Simulation summary

1. CaTi2Rh3 in P4/mmm: PBEsol total magnetic moment per formula unit 0.00 μB
2. AgSn3SbTe5 in R3m: r2SCAN+rVV10 net moment per formula unit 0.00 μB
3. NiAl2S4 in C2/m: MGGAC magnetic moment 0.00 μB/formula unit
4. CrBrF6 in P2_1: r2SCAN+rVV10 net magnetic moment 0.00 μB per formula unit
5. SnIrCo2 in P3m1: r2SCAN (remark: the magnetic order is undecided) net magnetic moment per f.u. 3.9 μB
6. AlZnCuAgS4 in I-4: r2SCAN+rVV10 (remark: the magnetic order is undecided) magnetic moment per formula unit 0.00 μB
7. L12 Ni3Fe: r2SCAN magnetic moment per formula unit 5.22 μB
8. FeB in Cmcm: PBEsol (remark: the magnetic order is undecided) net moment per formula unit 1.1 μB
9. AlGaIr2Fe2Ti2 in P-4m2: r2SCAN magnetic moment per formula unit 0.00 μB
10. Ba4Mn4MoO3(PO4)(P2O7)3 in P1: r2SCAN+U magnetic moment 0.00 μB/formula unit
11. Mo2BP in Amm2: r2SCAN magnetic moment 0.00 μB/formula unit
12. BaSbO2Br in P4/nmm: r2SCAN+rVV10 net moment 0.00 μB/formula unit
13. Pd2BiNaF8 in I422: r2SCAN magnetic moment 0.00 μB per formula unit
14. NiPt3Fe4 in C2/m: PBEsol net moment 12.77 μB/formula unit
15. NpRb2Cl8 in C2/m: r2SCAN+U total magnetic moment 3.00 μB/formula unit
16. NbCrCN in P4/mmm: LDA total magnetic moment 0.00 μB/formula unit